Calculated properties

orthorhombic BaRh₂Ge₄S₆ (Pbca) by DFT (r2SCAN) -> distance to the next valence band 0.00 eV
cubic Ba₂GaSbO₆ (Fm-3m) by GW (G₀W₀@r2SCAN) -> calculated smallest direct gap 2.243 eV